Computed values

La2Ga2Ge (space group Cmcm) by DFT (r2SCAN) -> N_5d(E$_{F}$) of La in states/(eV·La atom) 0.60, N_4f(E$_{F}$) of La in states/(eV·La atom) 0.053, N_4s(E$_{F}$) of Ga in states/(eV·Ga atom) 0.010, N_4p(E$_{F}$) of Ga in states/(eV·Ga atom) 0.23, N_4s(E$_{F}$) of Ge in states/(eV·Ge atom) 0.005, N_4p(E$_{F}$) of Ge in states/(eV·Ge atom) 0.11
monoclinic TlSe$_{2}$Cl$_{6}$ (space group #15) by r2SCAN+rVV10 -> N_6s(E$_{F}$) of Tl in states/(eV·Tl atom) 0.022, N_6p(E$_{F}$) of Tl in states/(eV·Tl atom) 0.022, N_4p(E$_{F}$) of Se in states/(eV·Se atom) 0.67, N_3p(E$_{F}$) of Cl in states/(eV·Cl atom) 0.12
orthorhombic Y$_{5}$Rh$_{2}$Au$_{2}$ (space group #64) by DFT (r2SCAN) -> N_4d(E$_{F}$) of Y in states/(eV·Y atom) 0.87, N_4d(E$_{F}$) of Rh in states/(eV·Rh atom) 0.24, N_5d(E$_{F}$) of Au in states/(eV·Au atom) 0.076
Fe2ZrIn (space group Pmma) by DFT (r2SCAN) -> N_3d(E$_{F}$) of Fe in states/(eV·Fe atom) 0.49, N_4d(E$_{F}$) of Zr in states/(eV·Zr atom) 0.62, N_5s(E$_{F}$) of In in states/(eV·In atom) 0.034, N_5p(E$_{F}$) of In in states/(eV·In atom) 0.27
hexagonal ReIr (space group #187) by DFT (r2SCAN) -> N_5d(E$_{F}$) of Re in states/(eV·Re atom) 0.65, N_5d(E$_{F}$) of Ir in states/(eV·Ir atom) 0.52
tetragonal Y$_{3}$Ni$_{2}$B$_{2}$N$_{3}$ (space group #139) by DFT (r2SCAN) -> N_4d(E$_{F}$) of Y in states/(eV·Y atom) 0.27, N_3d(E$_{F}$) of Ni in states/(eV·Ni atom) 0.41, N_2p(E$_{F}$) of B in states/(eV·B atom) 0.24, N_2p(E$_{F}$) of N in states/(eV·N atom) 0.075
tetragonal Nb$_{2}$CoB$_{2}$ (space group #127) by DFT (r2SCAN) -> N_4d(E$_{F}$) of Nb in states/(eV·Nb atom) 0.51, N_3d(E$_{F}$) of Co in states/(eV·Co atom) 0.27, N_2p(E$_{F}$) of B in states/(eV·B atom) 0.088
rhombohedral Bi$_{4}$Co$_{6}$O$_{19}$ (space group #146) by r2SCAN+U -> N_6s(E$_{F}$) of Bi in states/(eV·Bi atom) 0.13, N_6p(E$_{F}$) of Bi in states/(eV·Bi atom) 0.016, N_3d(E$_{F}$) of Co in states/(eV·Co atom) 0.19, N_2p(E$_{F}$) of O in states/(eV·O atom) 0.22
monoclinic SbTe$_{2}$Se$_{6}$ (space group #12) by r2SCAN+rVV10 -> N_5s(E$_{F}$) of Sb in states/(eV·Sb atom) 0.40, N_5p(E$_{F}$) of Sb in states/(eV·Sb atom) 0.028, N_5s(E$_{F}$) of Te in states/(eV·Te atom) 0.033, N_5p(E$_{F}$) of Te in states/(eV·Te atom) 0.030, N_4p(E$_{F}$) of Se in states/(eV·Se atom) 0.33
tetragonal MnNi$_{12}$In$_{3}$ (space group #123) by DFT (r2SCAN) -> N_3d(E$_{F}$) of Mn in states/(eV·Mn atom) 0.33, N_3d(E$_{F}$) of Ni in states/(eV·Ni atom) 0.65, N_5s(E$_{F}$) of In in states/(eV·In atom) 0.11, N_5p(E$_{F}$) of In in states/(eV·In atom) 0.17
monoclinic Sr$_{2}$YScSe$_{4}$ (space group #10) by r2SCAN+rVV10 -> N_4d(E$_{F}$) of Sr in states/(eV·Sr atom) 0.34, N_4d(E$_{F}$) of Y in states/(eV·Y atom) 0.85, N_3d(E$_{F}$) of Sc in states/(eV·Sc atom) 1.55, N_4p(E$_{F}$) of Se in states/(eV·Se atom) 0.058
La2Rh3ZnSb4 (space group P-4m2) by DFT (r2SCAN) -> N_5d(E$_{F}$) of La in states/(eV·La atom) 0.49, N_4f(E$_{F}$) of La in states/(eV·La atom) 0.11, N_4d(E$_{F}$) of Rh in states/(eV·Rh atom) 0.49, N_3d(E$_{F}$) of Zn in states/(eV·Zn atom) 0.010, N_5s(E$_{F}$) of Sb in states/(eV·Sb atom) 0.059, N_5p(E$_{F}$) of Sb in states/(eV·Sb atom) 0.27
tetragonal LiWPt$_{6}$ (space group #123) by DFT (r2SCAN) -> N_5d(E$_{F}$) of W in states/(eV·W atom) 0.43, N_5d(E$_{F}$) of Pt in states/(eV·Pt atom) 0.56
trigonal PaCoP (space group #164) by DFT (r2SCAN) -> N_6d(E$_{F}$) of Pa in states/(eV·Pa atom) 0.56, N_5f(E$_{F}$) of Pa in states/(eV·Pa atom) 0.96, N_3d(E$_{F}$) of Co in states/(eV·Co atom) 0.35, N_3p(E$_{F}$) of P in states/(eV·P atom) 0.070
tetragonal Y$_{5}$Zn$_{4}$Ga (space group #123) by DFT (r2SCAN) -> N_4d(E$_{F}$) of Y in states/(eV·Y atom) 1.27, N_3d(E$_{F}$) of Zn in states/(eV·Zn atom) 0.023, N_4s(E$_{F}$) of Ga in states/(eV·Ga atom) 0.044, N_4p(E$_{F}$) of Ga in states/(eV·Ga atom) 0.28
orthorhombic Y$_{12}$Co$_{5}$In (space group #71) by DFT (r2SCAN) -> N_4d(E$_{F}$) of Y in states/(eV·Y atom) 0.61, N_3d(E$_{F}$) of Co in states/(eV·Co atom) 0.47, N_5s(E$_{F}$) of In in states/(eV·In atom) 0.021, N_5p(E$_{F}$) of In in states/(eV·In atom) 0.44
La4Ni3Pb4 (space group R3) by DFT (r2SCAN) -> N_5d(E$_{F}$) of La in states/(eV·La atom) 0.82, N_4f(E$_{F}$) of La in states/(eV·La atom) 0.088, N_3d(E$_{F}$) of Ni in states/(eV·Ni atom) 0.55, N_6s(E$_{F}$) of Pb in states/(eV·Pb atom) 0.045, N_6p(E$_{F}$) of Pb in states/(eV·Pb atom) 0.33
monoclinic Sc$_{2}$Ni$_{5}$B$_{4}$ (space group #5) by DFT (r2SCAN) -> N_3d(E$_{F}$) of Sc in states/(eV·Sc atom) 0.90, N_3d(E$_{F}$) of Ni in states/(eV·Ni atom) 0.61, N_2p(E$_{F}$) of B in states/(eV·B atom) 0.31
monoclinic Ru$_{2}$Si (space group #12) by DFT (r2SCAN) -> N_4d(E$_{F}$) of Ru in states/(eV·Ru atom) 0.84, N_3p(E$_{F}$) of Si in states/(eV·Si atom) 0.077
tetragonal LaNiPdSbAs (space group #129) by DFT (r2SCAN) -> N_4s(E$_{F}$) of As in states/(eV·As atom) 0.027, N_4p(E$_{F}$) of As in states/(eV·As atom) 0.19
Y6GaSe5 (space group C2/m) by DFT (r2SCAN) -> N_4d(E$_{F}$) of Y in states/(eV·Y atom) 0.59, N_4s(E$_{F}$) of Ga in states/(eV·Ga atom) 0.004, N_4p(E$_{F}$) of Ga in states/(eV·Ga atom) 0.17, N_4p(E$_{F}$) of Se in states/(eV·Se atom) 0.065
Ba2MgPd2 (space group C2/m) by DFT (r2SCAN) -> N_5d(E$_{F}$) of Ba in states/(eV·Ba atom) 0.61, N_4d(E$_{F}$) of Pd in states/(eV·Pd atom) 0.099
hexagonal BaLa$_{5}$In$_{3}$ (space group #189) by DFT (r2SCAN) -> N_5d(E$_{F}$) of Ba in states/(eV·Ba atom) 0.44, N_5d(E$_{F}$) of La in states/(eV·La atom) 0.70, N_4f(E$_{F}$) of La in states/(eV·La atom) 0.079, N_5s(E$_{F}$) of In in states/(eV·In atom) 0.016, N_5p(E$_{F}$) of In in states/(eV·In atom) 0.39
trigonal Ca$_{4}$Ag$_{3}$Au$_{2}$ (space group #164) by DFT (r2SCAN) -> N_3d(E$_{F}$) of Ca in states/(eV·Ca atom) 0.41, N_4d(E$_{F}$) of Ag in states/(eV·Ag atom) 0.024, N_5d(E$_{F}$) of Au in states/(eV·Au atom) 0.040
orthorhombic Y$_{2}$Zn$_{2}$Al (space group #71) by DFT (r2SCAN) -> N_4d(E$_{F}$) of Y in states/(eV·Y atom) 1.37, N_3d(E$_{F}$) of Zn in states/(eV·Zn atom) 0.015, N_3p(E$_{F}$) of Al in states/(eV·Al atom) 0.36
LaMgPd2Ga (space group I-4m2) by DFT (r2SCAN) -> N_5d(E$_{F}$) of La in states/(eV·La atom) 0.81, N_4f(E$_{F}$) of La in states/(eV·La atom) 0.11, N_4d(E$_{F}$) of Pd in states/(eV·Pd atom) 0.19, N_4s(E$_{F}$) of Ga in states/(eV·Ga atom) 0.091, N_4p(E$_{F}$) of Ga in states/(eV·Ga atom) 0.69
monoclinic ScTi$_{5}$ (space group #15) by DFT (r2SCAN) -> N_3d(E$_{F}$) of Sc in states/(eV·Sc atom) 0.73, N_3d(E$_{F}$) of Ti in states/(eV·Ti atom) 0.65
tetragonal La$_{5}$InTe$_{4}$ (space group #87) by r2SCAN+rVV10 -> N_5d(E$_{F}$) of La in states/(eV·La atom) 0.60, N_4f(E$_{F}$) of La in states/(eV·La atom) 0.12, N_5s(E$_{F}$) of In in states/(eV·In atom) 0.005, N_5p(E$_{F}$) of In in states/(eV·In atom) 0.39, N_5s(E$_{F}$) of Te in states/(eV·Te atom) 0.003, N_5p(E$_{F}$) of Te in states/(eV·Te atom) 0.059
monoclinic TiTa$_{6}$Mo$_{2}$ (space group #12) by DFT (r2SCAN) -> N_3d(E$_{F}$) of Ti in states/(eV·Ti atom) 0.99, N_5d(E$_{F}$) of Ta in states/(eV·Ta atom) 0.87, N_4d(E$_{F}$) of Mo in states/(eV·Mo atom) 0.61
orthorhombic Ta$_{3}$IrN (space group #63) by DFT (r2SCAN) -> N_5d(E$_{F}$) of Ta in states/(eV·Ta atom) 0.75, N_5d(E$_{F}$) of Ir in states/(eV·Ir atom) 0.56, N_2p(E$_{F}$) of N in states/(eV·N atom) 0.062
trigonal BaYPt$_{2}$P$_{2}$ (space group #164) by DFT (r2SCAN) -> N_5d(E$_{F}$) of Ba in states/(eV·Ba atom) 0.093, N_4d(E$_{F}$) of Y in states/(eV·Y atom) 0.18, N_5d(E$_{F}$) of Pt in states/(eV·Pt atom) 0.17, N_3p(E$_{F}$) of P in states/(eV·P atom) 0.19
orthorhombic Sc$_{3}$InO (space group #74) by DFT (r2SCAN) -> N_3d(E$_{F}$) of Sc in states/(eV·Sc atom) 0.67, N_5s(E$_{F}$) of In in states/(eV·In atom) 0.015, N_5p(E$_{F}$) of In in states/(eV·In atom) 0.17, N_2p(E$_{F}$) of O in states/(eV·O atom) 0.022